{"formula": "NaLi2CuBr4", "sg": "I-42m", "case": "Br vacancy, in equilibrium with the phases into which the crystal would decompose", "xc": "r²SCAN+rVV10 with HSE06 band edges", "remark": "further charges may be stable", "formation energy with Fermi level at valence band top (charge +1) [eV]": 0.53, "formation energy with Fermi level at valence band top (charge 0) [eV]": 3.28, "formation energy with Fermi level at valence band top (charge -1) [eV]": 5.84}
{"formula": "La2AuGe", "sg": "P2_1/m", "case": "neutral gold-on-germanium antisite (Au_Ge), 32-atom cell", "xc": "HSE06 hybrid DFT", "density of states within about 0.4 eV of the Fermi level [states/eV per atom]": 0.761}
{"formula": "In5Bi3", "sg": "I4/mcm", "xc": "r²SCAN+rVV10", "states at Fermi level with spin-orbit coupling [per eV per atom]": 0.42}
{"formula": "K2CuGeBr5", "sg": "Cmc2_1", "xc": "r²SCAN+rVV10", "electrons per atom (filled shells, K 3p)": 6.0, "band centre from the valence band top (filled shells, K 3p) [eV]": -13.93, "electrons per atom (filled shells, Cu 3d)": 9.9, "band centre from the valence band top (filled shells, Cu 3d) [eV]": -0.94, "electrons per atom (filled shells, Ge 4s)": 2.0, "band centre from the valence band top (filled shells, Ge 4s) [eV]": -7.51}
{"formula": "Ba2Mg12Si7", "sg": "P-6", "xc": "r2SCAN meta-GGA", "mean Bader charge (Ba) [e]": 1.20, "mean Bader charge (Mg) [e]": 1.53, "mean Bader charge (Si) [e]": -2.97}
{"formula": "Hf2TiN", "sg": "Immm", "xc": "r2SCAN meta-GGA", "resistivity at 300 K (a) [μΩ cm]": 17, "resistivity at 300 K (b) [μΩ cm]": 45, "resistivity at 300 K (c) [μΩ cm]": 39}
{"formula": "Y6Se5S", "sg": "C2/m", "xc": "r2SCAN meta-GGA", "unscreened plasma energy of free electrons [eV]": 2.49, "least unscreened plasma energy over polarisations [eV]": 2.19, "lowest plasmon [eV]": 17.10, "plasmonic quality −ε1/ε2 at 633 nm": 1.3, "sunlight absorbed by an opaque piece [%]": 39, "daylight through a 10 nm film [%]": 64}
{"formula": "AuF", "sg": "Pnma", "xc": "r²SCAN+rVV10", "colour CIELAB (L*)": 66, "colour CIELAB (a*)": 1, "colour CIELAB (b*)": 2, "colour CIELAB (C*)": 2}
{"formula": "tetragonal rutile SnO2", "case": "indium on the tin site paired with niobium on the tin site (In_Sn–Nb_Sn)", "xc": "r2SCAN meta-GGA", "lowest energy found relative to the nearest pair (charge 0, 4.76 Å apart) [eV]": 0.40}
{"formula": "NASICON-type TlTi2(PO4)3", "xc": "r2SCAN meta-GGA", "electron density of states mass [m_e]": 17, "effective density of conduction states at 300 K [per cm³]": 1.8e+21, "distance to the next conduction band [eV]": 0.00, "hole mass [m_e]": 2.4, "hole density of states mass [m_e]": 2.2, "effective density of valence states at 300 K [per cm³]": 7.9e+19}
{"formula": "RbNiCl3", "sg": "P6_3/mmc", "xc": "r²SCAN+U", "shear modulus [GPa]": 6.8, "Young's modulus [GPa]": 18.3, "Poisson ratio": 0.35, "density [g/cm³]": 3.31, "hydrostatic bulk modulus [GPa]": 20.1, "universal anisotropy index": 11}
{"formula": "F-43m SiGe(110) deposited on F-43m CuCl(110)", "xc": "r²SCAN+rVV10 with dielectric-dependent hybrid r²SCAN band edges", "remark": "this method missed its lab check", "valence offset (film less substrate) [eV]": 1.60, "conduction offset (film less substrate) [eV]": -0.43}
{"formula": "Cu2HgSiSe4", "sg": "Pmn21", "case": "Mg on Cu's site, in the growth that favours it most", "xc": "r²SCAN with HSE06 band edges", "remark": "further charges may be stable", "formation energy with Fermi level at valence band top (charge +1) [eV]": -0.08, "formation energy with Fermi level at valence band top (charge 0) [eV]": 0.95}
{"formula": "Im-3m W(111)/Pmn2_1 Ag3AsS4(010) interface", "xc": "r²SCAN+rVV10", "shortest distance across [Å]": 2.28, "interface dipole [eV]": -1.29}
{"formula": "LaBiSnO6", "sg": "P-31c", "case": "at 600 K", "xc": "r2SCAN meta-GGA", "lattice thermal conductivity [W/(m K)]": 3.2, "isotopically pure lattice thermal conductivity [W/(m K)]": 3.2, "lattice thermal conductivity in 100 nm grains [W/(m K)]": 2.6, "lattice thermal diffusivity [mm²/s]": 1.2, "isochoric heat capacity [MJ/(m³ K)]": 2.59, "heat capacity weighted anharmonic linewidth percent of frequency": 3.0}
{"formula": "Fe4Sc2O9", "sg": "R-3c", "xc": "r²SCAN+U", "magnetisation with spins free to turn [T]": 0.23, "net moment per magnetic atom with spins free to turn [μB]": 0.82}